At the HSE06 + SOC level, zinc blende AlSb shows a undoped Seebeck coefficient (900 K) of -126 μV/K.
According to r2SCAN + SOC, PtSnS4 (space group C2/m) has a undoped Seebeck coefficient (best conducting, 900 K) of -327 μV/K, a undoped Seebeck coefficient (second, 900 K) of 478 μV/K and a undoped Seebeck coefficient (third, 900 K) of 116 μV/K.
At the r2SCAN + SOC level, MgGeP2 (space group P-4m2, No. 115) (remark: The undoped crystal's own electrons and holes change the coefficient by 10 μV/K or more up to 10¹⁸ per cm³ at 600 K and up to 10¹⁹ at 900 K, and the second set's often at heavier doping and lower temperature too. Those values, of which some even have their sign reversed, hang on the gap, and on giving electrons and holes the same relaxation time. r2SCAN usually makes a gap too narrow. HSE06 gives these bands a gap of 1.01 eV) shows a undoped Seebeck coefficient (a, 300 K) of -380 μV/K, a undoped Seebeck coefficient (a, 600 K) of -169 μV/K, a undoped Seebeck coefficient (a, 900 K) of -112 μV/K, a undoped Seebeck coefficient (c, 300 K) of -712 μV/K, a undoped Seebeck coefficient (c, 600 K) of -408 μV/K and a undoped Seebeck coefficient (c, 900 K) of -305 μV/K.
At the HSE06 + SOC level, BiRe2O6 (space group C2/c, No. 15) shows a undoped Seebeck coefficient (third, 300 K) of -2 μV/K, a undoped Seebeck coefficient (third, 600 K) of 2 μV/K and a undoped Seebeck coefficient (third, 900 K) of 6 μV/K.
At the r2SCAN + SOC level, LiTbGe (space group P-62m, No. 189) (remark: The undoped crystal's own electrons and holes change the coefficient by 10 μV/K or more up to 10²⁰ per cm³ at 300 K, up to 10²⁰ at 600 K and up to 10²¹ at 900 K, and the second set's often at heavier doping and lower temperature too. Those values, of which some even have their sign reversed, hang on the overlap, and on giving electrons and holes the same relaxation time. r2SCAN can close a real gap. In the DFT code and without spin-orbit coupling, HSE06 gives these bands no gap) shows a undoped Seebeck coefficient (300 K) of -45 μV/K, a undoped Seebeck coefficient (600 K) of -38 μV/K and a undoped Seebeck coefficient (900 K) of -28 μV/K.
According to r2SCAN + SOC, BaGa2H2 (space group P-3m1, No. 164) (remark: The undoped crystal's own electrons and holes change the coefficient by 10 μV/K or more up to 10²⁰ per cm³ at 300 K, up to 10²⁰ at 600 K and up to 10²⁰ at 900 K, and the second set's often at heavier doping and lower temperature too. Those values, of which some even have their sign reversed, hang on the overlap, and on giving electrons and holes the same relaxation time. r2SCAN can close a real gap. HSE06 gives these bands no gap) has a undoped Seebeck coefficient (300 K) of -16 μV/K, a undoped Seebeck coefficient (600 K) of -25 μV/K and a undoped Seebeck coefficient (900 K) of -29 μV/K.
At the r2SCAN + SOC level, CuMg14AlO16 (space group P4/mmm, No. 123) (remark: The undoped crystal's own electrons and holes change the coefficient by 10 μV/K or more up to 10¹⁹ per cm³ at 900 K, and the second set's often at heavier doping and lower temperature too. Those values, of which some even have their sign reversed, hang on the gap, and on giving electrons and holes the same relaxation time. r2SCAN usually makes a gap too narrow. HSE06 gives these bands a gap of 2.36 eV) shows a undoped Seebeck coefficient (a, 600 K) of -846 μV/K, a undoped Seebeck coefficient (a, 900 K) of -593 μV/K, a undoped Seebeck coefficient (c, 600 K) of -419 μV/K and a undoped Seebeck coefficient (c, 900 K) of -282 μV/K.
At the HSE06 + SOC level, Y3WB7 (space group Cmcm, No. 63) shows a undoped Seebeck coefficient (c, 300 K) of -32 μV/K, a undoped Seebeck coefficient (c, 600 K) of -16 μV/K and a undoped Seebeck coefficient (c, 900 K) of -6 μV/K.